At the PBEsol level, Rh4NbSc (space group F-43m, no. 216) shows a unit cell volume (24 atoms) of 372.7 Å³ and a volume per atom of 15.53 Å³.
At the HSE06+D3(BJ) level, Cl (space group P21/c, no. 14) (remark: doubtful: it relaxed to a cell whose proportions differ from the given one's by over 8%) shows a unit cell volume (4 atoms) of 116.8 Å³ and a volume per atom of 29.20 Å³.
At the PBE level, cubic perovskite CdCsF3 (space group Pm-3m, no. 221) shows a unit cell volume (5 atoms) of 94.73 Å³.
According to r²SCAN, Nb5Ta (space group Cmmm, no. 65) has a unit cell volume (Z = 2) of 216.3 Å³ and a volume per atom of 18.03 Å³.
At the rigid-ion Morse (force field) level, GeTiO4 (space group P63) (remark: doubtful) shows a unit cell volume of 264.2 Å³ and a number of formula units Z of 2.
At the r²SCAN level, Pt2PaAcGe2 (space group P-3m1, no. 164) shows a unit cell volume (6 atoms) of 133.4 Å³.
At the r²SCAN level, In2ZnZr3 (space group P4/mmm, no. 123) shows a unit cell volume (Z = 1) of 124.2 Å³ and a volume per atom of 20.70 Å³.
At the PBEsol level, CdH2 (space group P42/mnm, no. 136) shows a unit cell volume of 68.44 Å³, a number of atoms in the cell of 6 and a volume per atom of 11.41 Å³.